Formula, Symmetry, System, Method, Remark, Result
tetragonal Ba2CuZn3Ge4, "P-4m2, tetragonal", -, r²SCAN, -, volume-normalized absorption cross section of a small nanosphere in water (400–700 nm) 15 μm²/μm³; volume-normalized absorption cross section of a small nanosphere in water (700–1350 nm) 8.0 μm²/μm³
CaGa4O7, Pmn21, -, r²SCAN, -, frequency of the most intense IR-active phonon 596 cm⁻¹; integrated intensity of the strongest infrared absorption band 1073 km/mol; summed IR intensity ΣI_IR 6509 km/mol; frequency of the highest polar LO mode 803 cm⁻¹
tetragonal lithium metaborate, -, "Mn_Li center, under the most favorable growth conditions for the defect", r2SCAN with HSE06 band edges, further charges may be stable, ΔEf(q = -3) with the Fermi energy at the VBM 26.90 eV; ΔEf(q = -4) with the Fermi energy at the VBM 35.40 eV
tetragonal Pt7CdSi2, "I4/mmm, tetragonal", -, r2SCAN with the coupling to phonons, -, linear specific heat coefficient at the r2SCAN level 10.70 mJ/(mol K²)
WOBr4, I4, -, HSE06, -, electronic part of the relative permittivity (εel) 5.40; refractive index n 2.32; birefringence 0.215; sub-bandgap reflectance 0.159; electronic polarizability αe 22.3 Å³ per formula unit
tetragonal AgPt2F11, "I4/mcm, tetragonal", -, r²SCAN, -, Curie temperature 101 K; TMF 123 K; Curie-Weiss temperature θCW 123 K; total magnon bandwidth W_mag 85 meV
vertical PtTeS/MoxW1−xSe2 (x = 0.75) heterostructure of monolayers, -, -, r2SCAN+rVV10 with HSE06 band edges, this method failed a lab check: barrier for holes, VBM of Mo0.75W0.25Se2 relative to PtTeS 0.812 eV
rhombohedral Al3B4N7, "R3m, rhombohedral", -, PBEsol, -, average volume per atom 7.8 Å3/atom
monoclinic Rb5KI6, "C2/m, monoclinic", -, r2SCAN+rVV10, -, electron effective mass along [001] 0.34 m0; electron effective mass perpendicular to the bc plane 0.34 m0; effective mass of electrons along the crystallographic b axis 0.35 m0
cubic rubidium fluosilicate, "Fm-3m, cubic", holes, HSE06 + spin-orbit coupling, "The holes are so heavy that they may hop rather than move in bands, which the calculation assumes", 900 K Seebeck coefficient when doped to 1e+18 carriers per cubic centimeter 907 uV/K; 900 K Seebeck coefficient when doped to 1e+19 carriers per cubic centimeter 709 uV/K; 900 K Seebeck coefficient when doped to 1e+20 carriers per cubic centimeter 510 uV/K; 900 K Seebeck coefficient when doped to 1e+21 carriers per cubic centimeter 310 uV/K
cubic MgRuRhSi, "F-43m, cubic", -, r²SCAN, -, volume-normalized absorption cross section of a small nanosphere in water (400–700 nm) 17 μm²/μm³; volume-normalized absorption cross section of a small nanosphere in water (700–1350 nm) 11 μm²/μm³
Mg6AuZn5, P2/m, -, r²SCAN, -, worst-axis ρ0λ 11.3 ×10⁻¹⁶ Ω m²
orthorhombic lanthanum ditelluride, "Pma2, orthorhombic", -, PBEsol + spin-orbit coupling, -, Tc with μ* = 0.10 1.4 K; Tc with μ* = 0.16 0.60 K
triclinic C18H14Cl2OTi, "P-1, triclinic", -, r2SCAN+rVV10, -, electron density-of-states effective mass 20 m0; electron effective density of states (Nc) at 300 K 2.3e+21 per cm³; energy difference between the first and second conduction bands 0.00 eV; mh* 16 m0; mh* (DOS) 9.0 m0; effective DOS Nv (T = 300 K) 6.8e+20 per cm³
orthorhombic SrSnTeSe, "Pmm2, orthorhombic", -, r2SCAN+rVV10, -, enthalpy of formation -1.22 eV/atom
cubic ThRu4Sb12, "Im-3, cubic", -, r²SCAN, -, mean atoms-in-molecules (AIM) charge on Th 1.82 e; mean atoms-in-molecules (AIM) charge on Ru -0.55 e; mean atoms-in-molecules (AIM) charge on Sb 0.03 e
monoclinic Sc4PTe2Se, "P2/m, monoclinic", -, r²SCAN, -, electric field gradient Vzz at P -0.30 ×10²¹ V/m²; electric field gradient asymmetry η at the phosphorus nucleus 0.29; electric field gradient Vzz at Se -2.21 ×10²¹ V/m²; electric field gradient asymmetry η at the selenium nucleus 0.10
Pa-3 PtP2(100) on Pm-3m BaSnO3(100), -, -, r2SCAN+rVV10, -, work per unit area to separate the interface into two free surfaces 2.50 J/m2; shortest interfacial contact distance 1.59 angstrom; interface dipole barrier 1.45 eV
tetragonal BeMgSn2Sb4, "I-42m, tetragonal", -, PET-OMat-S+D3(BJ) (machine-learned potential), -, bulk modulus B0 45 GPa
C16H14OS, Pc, -, r2SCAN+rVV10, -, enthalpy of formation -0.06 eV/atom
tetragonal ordered Cd0.5Zn0.5PbBi2, "I-4, tetragonal", -, MS0, -, electronic density of states near the Fermi level (within about 0.2 eV) 0.216 states/eV per atom
HfPd2, I4/mmm, -, r²SCAN, "metallic, and in good metals electrons carry most of the heat", "average sound velocity vm 2.06 km/s; max. P-wave velocity VP over all directions 4.78 km/s; lowest elastic wave velocity along any direction 0.77 km/s; longitudinal acoustic impedance of the polycrystalline aggregate 54.7 MRayl; κ_min (Cahill, 300 K) 0.63 W/m-K"
orthorhombic Rb4NiSbCl12, "Cmmm, orthorhombic", -, r2SCAN+U+rVV10, -, Curie-Weiss temperature θCW 93 K
monoclinic InSbSe, "Pm, monoclinic", -, r2SCAN+rVV10 and r2SCAN, -, maximum e33 over all directions 0.26 C m⁻²; maximum longitudinal piezoelectric strain constant 10.3 pC/N; maximum shear piezoelectric charge constant 9.9 pC/N; absolute hydrostatic piezoelectric constant dh 10.4 pC/N; maximum g33 over all directions 133 mV m/N; largest electromechanical coupling k_t² 3.3 %